Simulation summary

Task: estimate the r2SCAN result for AuTa4SiC2 [No. 187].
Answer: conventional cell volume 114.2 Å³, number of atoms in the cell 8 and volume per atom 14.27 Å³

Task: estimate the r2SCAN result for ReRb2OF4 [No. 63].
Answer: unit-cell volume 608.6 Å³ and number of atoms in the cell 32

Q: What does MS1 give for ScInGaAlSe6 [R3]?
A: The cell volume (hexagonal axes, Z = 3) is 746.1 Å³.

Task: estimate the PET-OMat-S (machine-learned potential) result for Al2In3Sb4As [No. 44].
Answer: volume of the unit cell (20 atoms) 647.4 Å³ and volume per atom 32.37 Å³

Q: What does r2SCAN give for Rb2NaHoF6 [I4/m]?
A: The unit cell volume (Z = 2) is 340.4 Å³.

Q: What does PBEsol give for GaAl5AsP5 [No. 146]?
A: The volume of the conventional unit cell (hexagonal axes, 36 atoms) is 748.5 Å³ and the volume per atom is 20.79 Å³.

Task: estimate the LDA result for SnCsTe3 [No. 2].
Answer: unit cell volume (Z = 2) 385.2 Å³

Q: What does PET-OMAD-S (machine-learned potential) give for Ga3AlP4 [No. 215]?
A: The unit cell volume is 161.6 Å³ and the number of formula units Z is 1.

Task: estimate the PET-MAD-S 1.6 (machine-learned potential) result for Nb5Hf [No. 12].
Answer: conventional cell volume (Z = 2) 225.7 Å³

Q: What does r2SCAN give for Sc6Rb2Se6S3 [No. 162]?
A: The volume of the unit cell (Z = 2) is 859.9 Å³.

Q: What does MACE-MPA-0+D3(BJ) (machine-learned potential) give for TaAg3SSe3 [No. 160]?
A: The volume of the conventional unit cell (hexagonal axes, Z = 3) is 690.0 Å³.

Q: What does HSE06 give for tungstic oxide [No. 62]?
A: The conventional cell volume (16 atoms) is 232.5 Å³.

Q: What does MACE-MPA-0+D3(BJ) (machine-learned potential) give for Zn5Mg3O8 [No. 156]?
A: The volume of the conventional unit cell is 192.5 Å³ and the number of formula units Z is 1.

Task: estimate the r2SCAN+rVV10 result for YCoGeH2 [P-6m2].
Answer: cell volume 59.75 Å³ and number of atoms in the cell 5

Q: What does vdW-DF2 give for SnCdO2 [No. 99]?
A: The unit cell volume is 80.10 Å³, the number of formula units Z is 1 and the volume per atom is 20.03 Å³.

Task: estimate the r2SCAN result for NiBe5MgO8 [No. 71].
Answer: cell volume 214.0 Å³, number of atoms in the cell 30 and volume per atom 7.132 Å³

Q: What does r2SCAN+rVV10 give for C4H8O2S2 [P21/c]?
A: The unit cell volume (32 atoms) is 307.5 Å³ and the volume per atom is 9.610 Å³.

Task: estimate the r2SCAN+rVV10 result for LiYRhSb [F-43m].
Answer: unit cell volume 288.4 Å³ and number of atoms in the cell 16

Task: estimate the PET-OMat-S+D3(BJ) (machine-learned potential) result for thiourea (CH4N2S) [No. 62].
Answer: cell volume 331.1 Å³, number of atoms in the cell 32 and volume per atom 10.35 Å³

Task: estimate the r2SCAN+rVV10 result for NbNi2As3 [P-3m1].
Answer: unit cell volume 181.0 Å³ and number of atoms in the cell 12

Q: What does PBE give for ScGe [Cmcm]?
A: The unit cell volume is 154.7 Å³ and the number of formula units Z is 4.

Task: estimate the PBE result for AlSc2 [No. 194].
Answer: cell volume V (Z = 2) 127.8 Å³

Q: What does PBE give for Ti3YBa2O8 [No. 123]?
A: The unit cell volume is 184.1 Å³ and the number of atoms in the cell is 14.

Task: estimate the PET-OMAD-S (machine-learned potential) result for TlHgKCl6 [No. 149].
Answer: unit cell volume (Z = 1) 272.2 Å³ and volume per atom 30.25 Å³